{"formula": "Ba3SrAu2O4Br2", "sg": "Cm", "xc": "r2SCAN", "remark": "without LO-TO splitting", "top optical phonon [cm⁻¹]": 589}
{"formula": "delafossite CuCoO2", "sg": "R-3m", "case": "at 300 K", "xc": "r2SCAN+U", "lattice thermal conductivity within one 100 nm grain (a) [W/(m K)]": 48, "lattice thermal conductivity within one 100 nm grain (b) [W/(m K)]": 48, "lattice thermal conductivity within one 100 nm grain (c) [W/(m K)]": 42}
{"formula": "Ba4MgAu", "sg": "P-1", "xc": "r2SCAN", "energy above hull [meV/atom]": 46, "cohesive energy [eV/atom]": 2.48, "density [g/cm³]": 4.58, "formation energy with spin-orbit coupling [eV/atom]": -0.269}
{"formula": "KBi(SO4)Cl2", "sg": "P2_12_12_1", "xc": "r2SCAN", "strongest infrared line [cm-1]": 1042, "strongest infrared line's intensity [km/mol]": 1006, "total infrared intensity [km/mol]": 4618, "highest polar longitudinal frequency [cm-1]": 1188}
{"formula": "CsPaBr4", "sg": "C2/m", "xc": "r2SCAN+rVV10", "net moment [μB per atom]": 0.33}
{"formula": "NaTaO3", "sg": "Cmcm", "xc": "r2SCAN", "hole mass (along b) [m_e]": 1.3, "hole mass (along c) [m_e]": 1.3}
{"formula": "AgV(SO4)2", "sg": "R-3", "xc": "r2SCAN+U shifted to the HSE06 gap", "onset of direct absorption at 1 per μm [eV]": 3.53, "computed onset above band gap [eV]": 0.17, "onset of direct absorption at 10 per μm [eV]": 5.43, "direct absorption at 589 nm [per μm]": 0.00, "efficiency of an ideal solar cell 0.5 μm thick by direct absorption [%]": 0.8}
{"formula": "RbYO2", "sg": "R-3m", "xc": "r2SCAN", "strongest infrared line [cm-1]": 249, "strongest infrared line's intensity [km/mol]": 2012, "total infrared intensity [km/mol]": 2654, "highest polar longitudinal frequency [cm-1]": 521}